Computed values

| crystal | space group | theory | constant-volume specific heat capacity at 298 K [J g⁻¹ K⁻¹] |
|---|---|---|---|
| delafossite CoCuO2 | R-3m, #166 | r2SCAN+U | 0.455 |
| ilmenite-type ZnSnO3 | R-3 | r2SCAN | 0.417 |
| F6SiZn | R-3, #148 | r2SCAN | 0.725 |
| AlCrNiO4 | P41, #76 | r2SCAN+U | 0.606 |
| Br6LiRb2Rh | P-3m1, #164 | r2SCAN+rVV10 | 0.316 |
| As2BaGe | I-42d, #122 | r2SCAN+rVV10 | 0.265 |
| As2CdK4 | R-3m, #166 | r2SCAN+rVV10 | 0.407 |
| Ca3Cu2O5 | Immm, #71 | r2SCAN | 0.631 |
| PbSbF7 | P-1 | r2SCAN+rVV10 | 0.404 |
| Mg2Ni3O8 | C2/m | r2SCAN+U | 0.629 |
| CrPS4 | C2/m, #12 | r2SCAN+rVV10 | 0.594 |
| SmScO3 | Pnma | r2SCAN | 0.408 |
| F2La2SSe | P4mm, #99 | r2SCAN | 0.327 |
| Ca4F10Mn | R-3m, #166 | r2SCAN+U | 0.806 |
| Cs2N6O18Th | P21/c, #14 | r2SCAN | 0.490 |
| Ba6STe5 | C2/m, #12 | r2SCAN+rVV10 | 0.197 |
| B2C2Mg | Cmce, #64 | r2SCAN | 0.890 |
| CsGdO12P4 | P21/c, #14 | r2SCAN | 0.477 |
| CaF6Pt | P-31c, #163 | r2SCAN | 0.470 |
| chalcopyrite BCuSe2 | - | r2SCAN | 0.366 |
| PuH2CP2O6 | C2/m, #12 | r2SCAN | 0.409 |
| CuGeO3 | R-3, #148 | r2SCAN | 0.493 |
| NiO4Se | Cmcm, #63 | r2SCAN+U | 0.536 |
| Br3CdRb | Pnma, #62 | r2SCAN+rVV10 | 0.280 |